Simulation summary

compound & space group & system & theory & remark & result \\
\hline
HfZr3O8 & I-42m & interstitial Hf & hybrid DFT (HSE06) & further charges may be stable & zero phonon line (hole capture at charge +3) 3.86 eV; mean phonon energy (hole capture at charge +3) 61 meV \\
zinc indium tin oxide (ZnIn2SnO6) & R3 & [0001] axis strained uniaxially by -2.4% & DFT-PBEsol & without LO-TO splitting & highest zone-center phonon frequency 616 cm-1 \\